crystal, space group, system, functional, result
Ti2RhAl3, P63/mmc, -, r²SCAN, spectral extent of optical hyperbolicity 0.00 eV; average interband dielectric loss factor ε″ over the 800–2500 nm band 42
Ni3Sn4, R-3m, -, PBEsol with spin–orbit coupling, Eliashberg coupling constant λ 0.23; relative contribution of the three lowest phonon branches to λ 23 %; critical temperature for superconductivity 0.00 K; Tc^aniso 0.00 K; Sommerfeld constant γ including the electron-phonon factor (1 + λ) 7.4 mJ/(K² mol of formula units); D(EF) including both spins 0.36 per eV per atom
Sc4P3S, Cmmm, -, r²SCAN, 44 component of the elastic stiffness tensor in Voigt notation 61.6 GPa; 55 component of the elastic stiffness tensor in Voigt notation 97.3 GPa; 66 component of the elastic stiffness tensor in Voigt notation 61.5 GPa
Nb4Mo3Ru, Pmmm, -, the RPA on formation and cohesion (on r2SCAN's orbitals), cohesive energy E_coh from ACFDT-RPA 6.89 eV per atom; formation energy E_f at the RPA level -0.21 eV per atom
Sr2TaMoO6, Fm-3m, -, r2SCAN+U, highest spin moment in any atom-centred sphere 1.61 Bohr magnetons
ScGeSbTe4, Pnma, -, r²SCAN, mass per unit volume 5.42 g/cc; signed distance to the hull of all other phases (positive above) 43 meV atom⁻¹; cohesive energy (E_coh) 3.33 eV per atom
palmierite-type tristrontium phosphate, -, -, r2SCAN0, orientation-averaged shear modulus G 52.0 GPa; E (polycrystalline average) 133 GPa; isotropic Poisson ratio ν 0.279; elastic modulus C11 166 GPa; elastic modulus C12 68.2 GPa; elastic modulus C13 57.2 GPa
vertical PbFI/zirconium nitride bromide heterostructure of monolayers, -, -, r2SCAN+rVV10 with HSE06 band edges, CBO (PbFI − ZrNBr) 0.240 eV
Y4GeBi2, I-42d, -, r2SCAN+rVV10, modulus of rigidity 34.3 GPa; Young's modulus (Y) 87.7 GPa; Poisson's ratio σ 0.28; mass per unit volume 7.24 g/cc; modulus of hydrostatic compression 65.7 GPa; universal elastic anisotropy index 0.51
ThCr2Si2-type BaRh2As2, -, -, HSE, enthalpy of formation -1.01 eV per atom
YCrF6, R-3, ε_biax = -4.5% in the (0001) plane, GGA-PBEsol, V/N 15.4 Å^3/atom
natroxalate (sodium ethanedioate), -, -, r²SCAN, highest LO frequency of the IR-active modes 1742 1/cm